[r2SCAN with HSE06 band edges] cubic barium zirconate in Pm-3m, cubic, Cl_{O}, in the growth that favours it most (remark: further charges may be stable): defect formation energy of the 0 charge state for E_F at the valence band edge = 3.29 eV
[r2SCAN+rVV10 with HSE06 band edges] orthorhombic yttrium(III) selenide in Fddd, orthorhombic, La_{Y}, site 16g at 0.12 0.12 0.38, in the growth that favours it most: defect formation energy of the 0 charge state for E_F at the valence band edge = 0.58 eV
[r2SCAN with HSE06 band edges] cubic Y2O3 in Ia-3, P on Y's site, site 24d at 0.28 0 0.25, in the growth that favours it most (remark: further charges may be stable): defect formation energy of the +2 charge state for E_F at the valence band edge = -3.84 eV, defect formation energy of the +1 charge state for E_F at the valence band edge = 0.71 eV, defect formation energy of the 0 charge state for E_F at the valence band edge = 3.59 eV
[r2SCAN with HSE06 band edges] orthorhombic Y2ZnS4 (yttrium zinc sulfide) in Pnma, orthorhombic, H_{i}, in the growth that favours it most (remark: further charges may be stable): defect formation energy of the +1 charge state for E_F at the valence band edge = -0.30 eV, defect formation energy of the -1 charge state for E_F at the valence band edge = 3.82 eV